{"formula": "La6YCd", "sg": "Fm-3m", "xc": "DFT-PBEsol", "cell volume [Å³]": 1013, "number of formula units Z": 4, "volume per atom [Å³]": 31.67}
{"formula": "BClBrI", "sg": "P2_1/m", "xc": "DFT (LDA)", "cell volume (8 atoms) [Å³]": 229.7}
{"formula": "CoAsS", "sg": "Pca2_1", "xc": "DFT-PBE", "cell volume (12 atoms) [Å³]": 173.9, "volume per atom [Å³]": 14.49}
{"formula": "Ca3Cd2As4", "sg": "C2/m", "xc": "DFT (LDA)", "cell volume (Z = 2) [Å³]": 401.2, "volume per atom [Å³]": 22.29}
{"formula": "SiGeS2Se2", "sg": "C2/m", "xc": "DFT (LDA)", "cell volume [Å³]": 238.0, "number of atoms in the cell": 12}
{"formula": "Hf3PtN", "sg": "Pnma", "xc": "DFT (r2SCAN)", "cell volume [Å³]": 334.4, "number of atoms in the cell": 20}
{"formula": "ScNi2Pt2Au", "sg": "Imm2", "xc": "DFT (r2SCAN)", "cell volume [Å³]": 179.3, "number of atoms in the cell": 12, "volume per atom [Å³]": 14.94}
{"formula": "In5GaAl2O12", "sg": "P1", "xc": "DFT-PBEsol", "cell volume [Å³]": 229.9, "number of formula units Z": 1, "volume per atom [Å³]": 11.49}
{"formula": "LaPbAlTiO6", "sg": "F-43m", "xc": "SCAN", "cell volume [Å³]": 456.9, "number of formula units Z": 4}
{"formula": "Mg5Hg", "sg": "P2/m", "xc": "PET-OMat-S (machine-learned potential)", "cell volume [Å³]": 267.0, "number of formula units Z": 2}
{"formula": "Ti7C4Bi3", "sg": "Immm", "xc": "r2SCAN+rVV10", "cell volume (Z = 4) [Å³]": 902.7}
{"formula": "ThNF", "sg": "R-3m", "xc": "SevenNet-0 (machine-learned potential)", "cell volume (hexagonal axes, 18 atoms) [Å³]": 284.6}
{"formula": "YZr2Pd9", "sg": "P4/mmm", "xc": "DFT (r2SCAN)", "cell volume (12 atoms) [Å³]": 196.1}
{"formula": "SrAl4C2N2", "sg": "P42/m", "xc": "DFT (r2SCAN)", "cell volume (18 atoms) [Å³]": 220.1}
{"formula": "Ag3Mg4F12", "sg": "Im-3", "xc": "DFT (r2SCAN)", "cell volume (38 atoms) [Å³]": 464.7, "volume per atom [Å³]": 12.23}
{"formula": "cubic ReO3", "xc": "DFT (r2SCAN)", "cell volume [Å³]": 52.56, "number of atoms in the cell": 4}